Simulation summary

Compound & Symmetry & Functional & Remark & Alloy formation enthalpy from the F-43m parent compounds ScPtSb and ScNiSb [meV atom⁻¹] \\
\hline
Sc4NiPt3Sb4 & P-43m & r2SCAN50 & doubtful: it includes the strain energy of another functional's geometry & 14.02 \\